DFT results

NbRh [P4/mmm] / r2SCAN / ħω_p (intraband, unscreened) 7.70 eV / position of the lowest plasmon resonance 9.88 eV / αs (opaque sample) 33 % / visible transmittance T_vis at a film thickness of 10 nm 12 % / width of the hyperbolic frequency range 0.00 eV / average interband ε₂ between 800 and 2500 nm 24
Mg3Y3RhSi2 [P-62m] / r2SCAN / ρab (phonon-limited, 300 K) 37.99 μΩ cm / phonon contribution to the c-axis resistivity at 300 K 46.61 μΩ cm / electron-phonon coupling strength λ 0.287 / conduction-electron mean free path at 300 K 6.911 nm
I-42d CuBSe2(110) on C2/m Ga2O3(100) / r2SCAN+rVV10 with HSE06 band edges / Ev(CuBSe2) - Ev(Ga2O3) 2.64 eV / Ec(CuBSe2) - Ec(Ga2O3) 0.813 eV
La2GeAs [Cmcm] / r2SCAN+rVV10 / electric field gradient (EFG) Vzz at germanium nuclei -13.9 ×10²¹ V/m² / asymmetry parameter of the electric field gradient at Ge 0.23 / magnitude of the Ge quadrupole coupling constant 65.9 MHz / highest zero-field quadrupole resonance frequency of the Ge nuclei 10.9 MHz / electric field gradient (EFG) Vzz at arsenic nuclei -1.64 ×10²¹ V/m² / asymmetry parameter of the electric field gradient at As 0.13
BaMgCoF6 [C2/c] / r2SCAN+U / electric field gradient (EFG) Vzz at barium nuclei -6.95 ×10²¹ V/m² / asymmetry parameter of the electric field gradient at Ba 0.02 / magnitude of the Ba quadrupole coupling constant 39.7 MHz / highest zero-field quadrupole resonance frequency of the Ba nuclei 19.8 MHz / electric field gradient (EFG) Vzz at magnesium nuclei -0.093 ×10²¹ V/m² / asymmetry parameter of the electric field gradient at Mg 0.83
CdSc2S4 [Fd-3m] / HSE06 / calculated minimum direct energy gap 1.96 eV / calculated electronic band gap Eg with SOC included 1.93 eV [lab value: optical gap 2.3 eV (spinel, optical absorption), band gap 2.3 eV (spinel)]
CaWO4 (calcium tungstate) [I41/a] / r2SCAN shifted to the HSE06 gap / ordinary-ray index of refraction at a wavelength of 589 nm 2.03 / refractive index along the c axis at 589 nm 1.98 [lab value: refractive index 1.92 (single crystal, at 589 nm, in the basal plane, 298 K), refractive index 1.936 (scheelite, at 589 nm, along c)]
CsPuCl6 [P-31c] / HSE06 / calculated VBM–CBM gap 2.24 eV
AgMnOTe [P4/nmm] / r2SCAN+SOC / MAE per unit volume 0.23 MJ/m³ / magneto-crystalline anisotropy energy E_MCA 0.12 meV per magnetic atom
BaSr3Cu2Si4O14 [Cm] / AM05+U (remark: doubtful: it includes the strain energy of another functional's geometry) / Ba2CuSi2O7–Sr2CuSi2O7 mixing energy (P-421m endmembers as reference) 0.111 meV/atom
ZrTi2PdN [P4/mmm] / r2SCAN / Ti–N nearest-neighbor distance 2.05 Å / Zr–N nearest-neighbor distance 2.21 Å / Zr–Pd nearest-neighbor distance 2.90 Å
LiScAgAl [F-43m] / PBEsol / cell volume per atom 16.5 Å^3/atom
Lu2Ru2O7 [Fd-3m] / PBEsol / D(E) averaged from about 0.4 eV below to about 0.4 eV above EF 0.699 states/eV per atom / electron spin polarization in an energy window around EF -12.68 % / maximum spin magnetic moment on a single atom 0.245 μ_B
ZnMoO4 (zinc molybdate) [P2/c] / DD-r2SCANH with spin-orbit coupling / calculated VBM–CBM gap 3.99 eV [lab value: band gap 3.22 eV (wolframite)]
Ba6O5F [C2/m], (010) slab, 11.6 Å slab / HSE06 / work function φ 2.55 eV
Bi2Se [P-3m1] / r2SCAN+rVV10 / modulus of rigidity (G) 19 GPa / Young modulus 50 GPa